HSE06 gives Pb2CdS3 (Imm2) a theoretical direct band gap of 1.732 eV. r2SCAN gives CrFe$_{3}$ (Immm) a Drude plasma energy ħΩ_p of 4.24 eV, an rms band velocity at the Fermi level of 3.36 ×10⁵ m/s, a ρ·λ of 10.0 ×10⁻¹⁶ Ω m², a smallest intraband plasma frequency of 3.72 eV, a max. plasma freq. of 4.63 eV and an electrical resistivity times electron mean free path (ρ·λ) for transport along the best axis of 8.25 ×10⁻¹⁶ Ω m². r2SCAN gives SrMg$_{2}$Zn$_{2}$Sn$_{2}$ (R$\bar{3}$m) a lightness in the CIE L*a*b* color space of 81, an a* coordinate in CIELAB color space of -2, a b* of -3 and a chroma (C*$_{ab}$) of 4. r2SCAN predicts that Ta3Al2Si4 (Fddd) has a theoretical density of 8.74 g/cm³, a decomposition energy ΔE$_{d}$ (compound minus competing phases) of 50 meV per atom, an atomization energy per atom of 5.93 eV per atom and a total density of states (TDOS) at E$_{F}$ of 0.17 per eV per atom. r2SCAN+U shifted to the HSE06 gap gives InCrUO$_{6}$ (P$\bar{3}$1c) a refractive index for 589 nm light polarised normal to the c axis of 2.37 and a real part of the refractive index for E ∥ c at 589 nm of 2.36. r2SCAN gives Hf$_{5}$CuPb$_{3}$ (P6$_{3}$/mcm) a theoretical band gap E$_{g}$ of 0.0 eV. r2SCAN predicts that Ca$_{5}$MgAg$_{4}$ (P4/mmm) has a density of electronic states at ε$_{F}$ of 0.90 per eV per atom. r2SCAN+rVV10 gives CrGeSe$_{3}$ (P2$_{1}$/m) a C$_{11}$ of 139 GPa, a C$_{12}$ of 31.5 GPa, a C$_{13}$ of 13.3 GPa, a C$_{22}$ of 125 GPa, a C$_{23}$ of 15.0 GPa and a C$_{33}$ of 40.3 GPa. r2SCAN gives the 119Sn Mössbauer spectrum of BaZn2GaSn (I4mm) a tin isomer shift referenced to SnO$_{2}$ or CaSnO$_{3}$ of 1.96 mm/s, a Sn quadrupole splitting of -0.39 mm/s, a principal EFG component V$_{zz}$ at the Sn site of 4.76 ×10²¹ V/m² and a η of the EFG at Sn of 0.00. r2SCAN+rVV10 gives aluminium antimonide (AlSb) (P4$_{2}$/mnm) a size of the Sb NMR quadrupolar coupling C$_{Q}$ of 12.0 MHz and a highest ν$_{NQR}$(Sb) of 3.58 MHz. r2SCAN gives Nb$_{4}$V$_{3}$Mo$_{4}$ (C2/m) a volume-normalised absorption cross-section of a small spherical particle in water over 400–700 nm of 11 μm²/μm³ and a volume-normalised absorption cross-section of a small spherical particle in water over 700–1350 nm of 3.7 μm²/μm³. r2SCAN+rVV10 predicts that Hg$_{2}$SnI$_{2}$ (Cmmm) has a n(Hg 5d) per atom summed over filled states of 10, a barycentre of the filled part of the Hg 5d band referenced to the Fermi energy of -6.62 eV, a n(Sn 5s) per atom summed over filled states of 1.9, a barycentre of the filled part of the Sn 5s band referenced to the Fermi energy of -6.49 eV, a n(Sn 5p) per atom summed over filled states of 2.1 and a n(I 5p) per atom summed over filled states of 5.4. r2SCAN predicts that Th$_{2}$Zn (I4/mcm) has an optical reflectivity R at 450 nm of 76 %, an optical reflectivity R at 550 nm of 76 %, an optical reflectivity R at 633 nm of 77 % and an optical reflectivity R at 650 nm of 77 %. r2SCAN predicts that CrRuAs$_{2}$ (Pmn2$_{1}$) has a N_3d(E$_{F}$) of Cr in states/(eV·Cr atom) of 0.41, a N_4d(E$_{F}$) of Ru in states/(eV·Ru atom) of 0.62, a N_4s(E$_{F}$) of As in states/(eV·As atom) of 0.022 and a N_4p(E$_{F}$) of As in states/(eV·As atom) of 0.17. r2SCAN gives Sr$_{5}$Au$_{4}$Ge (P4/mmm) a n(Au 5d) per atom summed over filled states of 9.9, a barycentre of the filled part of the Au 5d band referenced to the Fermi energy of -4.58 eV, a n(Ge 4s) per atom summed over filled states of 1.8, a barycentre of the filled part of the Ge 4s band referenced to the Fermi energy of -7.89 eV, a n(Ge 4p) per atom summed over filled states of 3.7 and a barycentre of the filled part of the Ge 4p band referenced to the Fermi energy of -1.48 eV. HSE06 predicts that MgGeI$_{4}$ (C2/m) has a theoretical min. direct gap of 2.95 eV, a bandgap calculated with spin–orbit coupling (SOC) of 2.83 eV and a theoretical smallest same-k valence-to-conduction gap with SOC of 2.83 eV.